formula & space group & functional & result & experimental value \\
\hline
Cl3Fe & P312, #149 & r2SCAN+U+rVV10 & C_V at 50 K 25.6 J/(mol K); C_V at 100 K 57.6 J/(mol K); C_V at 200 K 84.4 J/(mol K); C_V at 298 K 92.0 J/(mol K); C_V at 600 K 97.6 J/(mol K); C_V at 1000 K 99.2 J/(mol K) & Cl3Fe (R-3): heat capacity = 96.65 J/(mol K) (298 K) \\
Be2TlZr2 & Cmmm, #65 & r2SCAN & energy above the hull (EAH) 0.0 meV per atom; E_coh 4.48 eV per atom; density of states at the Fermi level 0.47 per eV per atom; Sommerfeld constant without mass enhancement 5.50 mJ/(mol K²); mass density 7.89 g cm⁻³; formation enthalpy with spin-orbit coupling -0.294 eV per atom & - \\
AgCuSe4Tl2 & I-4, #82 & r2SCAN+rVV10 & energy above the hull (EAH) 20 meV per atom; E_coh 3.10 eV per atom; density of states at the Fermi level 0.015 per eV per atom; Sommerfeld constant without mass enhancement 0.24 mJ/(mol K²); mass density 6.91 g cm⁻³; formation enthalpy with spin-orbit coupling -0.240 eV per atom & - \\
La3O7Os & Cmcm, #63 & r2SCAN & S_vib(50 K) 25 J/(mol K); S_vib(100 K) 77 J/(mol K); S_vib(200 K) 179 J/(mol K); S_vib(298 K) 263 J/(mol K); S_vib(600 K) 434 J/(mol K); S_vib(1000 K) 570 J/(mol K) & - \\